Computed values

| Formula | Space group | Functional | Remark | Result |
|---|---|---|---|---|
| CoNi3Si8 | P4/mmm | r²SCAN | - | conventional cell volume 153.1 Å³; number of formula units Z 1 |
| BaPbSn2O6 | P4/mmm | MACE-MPA-0 (machine-learned potential) | - | conventional cell volume 143.3 Å³; number of formula units Z 1; volume per atom 14.33 Å³ |
| Zr₃Ti₂Ge₃ | P6₃/mcm, No. 193 | r²SCAN | - | conventional cell volume (16 atoms) 290.2 Å³; volume per atom 18.14 Å³ |
| PdNi₃ | Pmmm, No. 47 | EAM (force field) | - | conventional cell volume (Z = 1) 48.15 Å³ |
| CaCoGe2 | Cmcm | r²SCAN | - | conventional cell volume (Z = 4) 290.1 Å³ |
| Fe₂IrRh₃Pt₃ | Cm, No. 8 | PBEsol | not the ground state | conventional cell volume 246.5 Å³; number of atoms in the cell 18 |
| TlAsP2Se6 | P21 | HSE06 | - | conventional cell volume (Z = 2) 585.2 Å³ |
| Ga₃SbN₄ | Cm, No. 8 | PBEsol | - | conventional cell volume (16 atoms) 203.4 Å³ |
| VMo₂Cr | R3̄m, No. 166 | r²SCAN | - | conventional cell volume (hexagonal axes) 344.2 Å³; number of atoms in the cell 24 |
| RhCdIn | Imma, No. 74 | HSE06 | - | conventional cell volume (12 atoms) 251.1 Å³; volume per atom 20.92 Å³ |
| La₃AgGeS₇ | P6₃, No. 173 | r²SCAN | - | conventional cell volume 559.8 Å³; number of atoms in the cell 24 |
| Mg₃B₅C | P6̄2m, No. 189 | r²SCAN | - | conventional cell volume 81.99 Å³; number of formula units Z 1 |
| Ca3NiO4 | R-3c | r²SCAN | - | conventional cell volume (hexagonal axes, Z = 6) 628.7 Å³ |
| Ca2AlGe2 | Immm | r²SCAN | - | conventional cell volume (10 atoms) 228.7 Å³ |
| YHfN | P6̄m2, No. 187 | rMS-RPBEl | - | conventional cell volume (6 atoms) 105.6 Å³ |
| BaZrS₃ | Cmmm, No. 65 | r²SCAN | - | conventional cell volume 511.3 Å³; number of atoms in the cell 20 |
| Y₇Ac₈ScO₂₄ | P1̄, No. 2 | r²SCAN | - | conventional cell volume 630.0 Å³; number of formula units Z 1 |
| RbTlSb₂Te₄ | P2/m, No. 10 | r2SCAN+rVV10 | - | conventional cell volume 281.5 Å³; number of atoms in the cell 8 |
| ordered Hg₀.₂₅Zn₀.₇₅S | Amm2, No. 38 | PET-OMAD-S (machine-learned potential) | - | conventional cell volume (16 atoms) 330.0 Å³; volume per atom 20.63 Å³ |
| Na₂Tl₂Cl₇ | C2/m, No. 12 | r2SCAN+rVV10 | - | conventional cell volume 670.6 Å³; number of formula units Z 2 |
| Cs2HfO3 | Cmce | r²SCAN | - | conventional cell volume 1183 Å³; number of formula units Z 8 |
| CaNiRuGe₂ | I4̄m2, No. 119 | r²SCAN | - | conventional cell volume (10 atoms) 171.2 Å³ |
| Y2Cr2O7 | C2/m | r2SCAN+U | - | conventional cell volume (Z = 2) 312.4 Å³ |
| Ga₄AlBAs₆ | P3m1, No. 156 | PBEsol | - | conventional cell volume 257.6 Å³; number of formula units Z 1; volume per atom 21.46 Å³ |
| TaNbN₂ | P6̄m2, No. 187 | PBE | - | conventional cell volume 43.74 Å³; number of formula units Z 1 |
| PbCd₃SeTe₃ | Pmm2, No. 25 | HSE06 | - | conventional cell volume (Z = 1) 292.2 Å³; volume per atom 36.53 Å³ |
| CuAlSiSe₄ | I4̄, No. 82 | r2SCAN+rVV10 | - | conventional cell volume 311.4 Å³; number of formula units Z 2 |
| Ag₆AlSb | Pmm2, No. 25 | PBE | - | conventional cell volume 148.6 Å³; number of formula units Z 1; volume per atom 18.57 Å³ |
| PtPdMn₂ | C2/m, No. 12 | PBEsol | not the ground state | conventional cell volume 115.5 Å³; number of atoms in the cell 8 |
| LiMn₃O₄ | Immm, No. 71 | r2SCAN+U | - | conventional cell volume 323.8 Å³; number of atoms in the cell 32 |
| RhFe4 | R-3m | PBEsol | doubtful | conventional cell volume (hexagonal axes) 180.1 Å³; number of formula units Z 3 |
| rock salt NbC | - | LDA | - | conventional cell volume (8 atoms) 88.35 Å³; volume per atom 11.04 Å³ |